Simulation summary

## RuCoCu4Au3 (Imm2)
PET-OMat-S (machine-learned potential) results
remark: doubtful: the cell and its end members may not have kept one structure
mixing energy relative to RuCu4Au4 and RuCo4Cu4 in the I4/mmm structure: 27.71 meV/atom